Co8H [R-3m], double counting: fixed, bands: pbesol, kelvin: 600 by PBEsol+DMFT at 600 K with a fixed double counting → magnetic ions' share of the states at the poorer edge of the gap by DMFT, taken as 0 if there is no gap or a wide band sets it 0.00 %, mean lasting moment of the Co atoms by DMFT 0.71 μB
Li12Mg3Si4 [I-43d] by r2SCAN → states at the Fermi level per eV per atom of its element (Si 3p) 0.094
zinc hexafluorostannate (ZnSnF₆) [No. 148], fluorine vacancy, in the growth that favours it most by r2SCAN with HSE06 band edges → formation energy with Fermi level in mid gap 0.19 eV
Sc₅SeS₄ [No. 166] by r2SCAN → superconducting gap 1.3 meV, gap spread 46 %, London penetration depth 54 nm, coherence length 49 nm, Sommerfeld coefficient with phonon enhancement 25 mJ/(K² mol of formula units), states of both spins at Fermi level 0.58 per eV per atom
Fm-3m Li2Se(111) on P42/mbc PdSe(110) by r2SCAN+rVV10 with HSE06 band edges → conduction offset (film less substrate) 3.18 eV
TaHfScO₆ [No. 102], +4.5% uniaxial strain along [100] by PBEsol → lowest optical phonon at the zone centre (negative if imaginary) 58.70 cm⁻¹, mean electronic relative permittivity 5.139, long-wavelength refractive index (mean over directions) 2.267
LaAgPt2Al2 [Cccm] by r2SCAN-L (remark: doubtful) → density of states within about 0.4 eV of the Fermi level 0.562 states/eV per atom
Immm V3B4(001) on P63/mmc GaS(0001) by r2SCAN+rVV10 → shortest distance across 2.35 Å, interface dipole -0.23 eV
MnAgF₆ [No. 2] by r2SCAN+U → electrons per atom (filled shells, Ag 4d) 9.3, band centre from the valence band top (filled shells, Ag 4d) -2.19 eV, electrons per atom (filled shells, Mn 3d) 4.6, band centre from the valence band top (filled shells, Mn 3d) -4.29 eV, electrons per atom (filled shells, F 2p) 5.6, band centre from the valence band top (filled shells, F 2p) -3.08 eV
Ir₄ZrY₃ [No. 123] by r2SCAN → plasma frequency 4.17 eV, rms Fermi velocity 5.61 ×10⁵ m/s, resistivity times mean free path 17.4 ×10⁻¹⁶ Ω m², lowest plasma frequency 3.07 eV, highest plasma frequency 5.77 eV, resistivity times mean free path along best axis 10.1 ×10⁻¹⁶ Ω m²
Ga₂MgGeN₄ [No. 6] by PBEsol → bulk modulus 169 GPa
WCrO₄ [No. 65] by r2SCAN+U → mean linear thermal expansion (1300 K) 5.6 ppm/K
α-cesium lead chloride, conduction electrons by r2SCAN with spin–orbit coupling → Seebeck coefficient at 900 K (doping 1e+18 per cm³) -442 μV/K, Seebeck coefficient at 900 K (doping 1e+19 per cm³) -252 μV/K, Seebeck coefficient at 900 K (doping 1e+20 per cm³) -106 μV/K
Ni₆MgAsP₃ [No. 38] by LDA → density of states within about 0.4 eV of the Fermi level 0.536 states/eV per atom
half-Heusler titanium nickel tin, (2 1 0) face, no spin by r2SCAN → surface energy 2.15 J/m²
Mn₂₂SiC₆ [No. 225] by r2SCAN → formation energy -0.02 eV per atom
CsKSeF6 [P312], neutral K interstitial, 27-atom cell, from the pure elements by PBEsol+D3 → formation energy -1.40 eV
MgPdAu6 [P-6m2] by r2SCAN → states at the Fermi level 0.36 per eV per atom
Nb2Re4Ni6P11S2 [R3m] by r2SCAN → net magnetic moment 0.00 μB per atom
cadmium oxide (CdO) [No. 223] by r2SCAN → energy above hull 167 meV/atom, cohesive energy 3.05 eV/atom, density 5.33 g/cm³ [expt.: CdO (Fm-3m): cohesive energy 147.5 kcal/mol; CdO (cubic, Fm-3m): density 8150 kg/m³, or 8.15 g/cm³ (298 K)]
Ag₂SiSTe₂ [No. 36] by PET-OMat-S (machine-learned potential) → formation energy -0.14 eV per atom
TlCu2O4 [C2/c] by HSE06 → calculated band gap 1.59 eV
GeSeS [P21/c], interstitial Se by r2SCAN+rVV10 with HSE06 band edges → emission width at 300 K (electron capture at charge +1) 0.28 eV
Tl2CeGeSe4 [P2/m] by r2SCAN+rVV10 → field gradient Vzz (Ge) 1.82 ×10²¹ V/m², field gradient's asymmetry (Ge) 0.20, quadrupole coupling size (Ge) 8.64 MHz, highest NQR line (Ge) 1.43 MHz
ZrTi2Pt4Sb4 [I-42m] by r2SCAN → hole mass (in the ab plane) 0.97 m_e, hole mass (along c) 1.4 m_e
K6TlF12 [R-3] by r2SCAN shifted to the HSE06 gap → onset of direct absorption at 1 per μm 3.33 eV, calculated onset above band gap 0.18 eV, onset of direct absorption at 10 per μm 4.98 eV, direct absorption at 589 nm 0.00 per μm, efficiency of an ideal solar cell 0.5 μm thick by direct absorption 0.7 %
ZnCu₂GeSe₂S₂ [No. 31], nitrogen atom occupying a sulfur lattice site, site 2a at 0 0.34 0.11 by r2SCAN with HSE06 band edges → transition level above valence band (0/-1) 0.10 eV, transition level below conduction band (0/-1) 1.36 eV
BeAg2SnTeSe3 [P1] by HSE06 → formation energy -0.43 eV per atom
Ru₂GdSi [No. 63], (1 3 0) face by r2SCAN → work function 3.75 eV
MoSb₂O₆ [No. 2] by r2SCAN+rVV10 → shear modulus 39 GPa, Young's modulus 94 GPa
PrMgPt [P-62m] by r2SCAN → bulk modulus 81 GPa
Bi₂AgTeS₃ [No. 166] by r2SCAN+rVV10 → volume 27.2 Å³ per atom